* full-Heusler Pd2HfGa: r2SCAN calculated bandgap energy 0.0 eV
* NaSc3Ti5V6N15 in C2: r2SCAN calculated bandgap energy 0.0 eV
* monoclinic Mg2B in C2/m: PBEsol (remark: doubtful: it relaxed to a cell whose proportions differ from the given one's by over 8%) calculated bandgap energy 0.0 eV
* rhombohedral ordered AuAl0.5In0.5O2 in R-3m, on the lattice of Au2AlGaO4: rev-vdW-DF2 calculated bandgap energy 0.0 eV